Computed values

Compound & Space group & Functional & Remark & Result \\
\hline
Sr3LaCr2O8 & #38 & PBE+U & other calculations of this phase find no net moment & net magnetic moment 0.99 μB/formula unit \\
Nb2VSnSe8 & P3m1 & TM & another spin order may be lower & total moment μ_tot 1.15 μB per formula unit \\
Co5Si3 & Cmmm & v2-sregTM & other calculations of this phase find no net moment & net magnetic moment 0.92 μB per formula unit \\
Ga2B3 & #12 & DFT (r2SCAN) & - & total spin moment per formula unit 0.00 μB \\
AlCr2Nb3O12 & #13 & DFT (r2SCAN) & - & total magnetic moment 0.00 μB/formula unit \\
NaGeSiN3 & #9 & r²SCAN+rVV10 & - & magnetic moment per formula unit 0.00 μB \\
PbPr2Sc2O7 & #139 & DFT (PBEsol) & another spin order may be lower & magnetic moment 4.00 μB/formula unit \\
MgFeGe & #58 & DFT (r2SCAN) & - & net magnetic moment 0.00 μB/formula unit \\